| crystal | space group | method | result |
|---|---|---|---|
| monoclinic InRu₄Sc₃ | C2/m, #12 | PET-OMat-S (machine-learned potential) | unit-cell volume (16 atoms) 266.0 Å³ |
| KNa2CoF6 | Fm-3m | SevenNet-0 (machine-learned potential) | unit-cell volume (40 atoms) 642.8 Å³ |
| GaIn | R-3m | PBE | unit-cell volume (hexagonal axes) 140.7 Å³; number of atoms in the cell 6 |
| NaCl-type yttrium monotelluride | - | PET-OMat-S (machine-learned potential) | unit-cell volume 234.5 Å³; number of atoms in the cell 8 |
| trigonal In₃NAs₂ | P3m1, #156 | MACE-MPA-0 (machine-learned potential) | unit-cell volume 148.1 Å³; number of atoms in the cell 6; volume per atom 24.68 Å³ |
| orthorhombic SnPdGe | Cmce, #64 | r2SCAN | unit-cell volume (Z = 8) 469.9 Å³ |
| BaZrF6 | Cmme | HSE06 | unit-cell volume (32 atoms) 483.9 Å³ |
| rhombohedral RhRbTe₂ | R3m, #160 | r2SCAN | unit-cell volume (hexagonal axes, Z = 3) 355.1 Å³; volume per atom 29.59 Å³ |
| tetragonal CdNa₄OF₄ | I4/mmm, #139 | r2SCAN | unit-cell volume (Z = 6) 738.0 Å³ |
| orthorhombic VW₂Ti₃N₆ | Amm2, #38 | rev-vdW-DF2 | unit-cell volume 227.6 Å³; number of atoms in the cell 24; volume per atom 9.482 Å³ |
| rhombohedral Cd₂SeTe | R3m, #160 | r2SCAN | unit-cell volume (hexagonal axes) 384.0 Å³; number of formula units Z 3; volume per atom 32.00 Å³ |
| orthorhombic PtPd₂P | Pnma, #62 | r2SCAN | unit-cell volume 237.4 Å³; number of atoms in the cell 16 |
| orthorhombic Al₃Ga₄N₄As₃ | Imm2, #44 | PBEsol | unit-cell volume 420.4 Å³; number of atoms in the cell 28 |
| trigonal MoVN₂ | P3̄m1, #164 | SCAN+rVV10 | unit-cell volume 36.90 Å³; number of atoms in the cell 4 |
| rhombohedral Bi₂Pb₂Ba | R3̄m, #166 | r²SCAN+rVV10 | unit-cell volume (hexagonal axes) 566.9 Å³; number of atoms in the cell 15 |
| rhombohedral Hg₂Li₂PSb | R3m, #160 | HSE06 | unit-cell volume (hexagonal axes) 393.1 Å³; number of formula units Z 3; volume per atom 21.84 Å³ |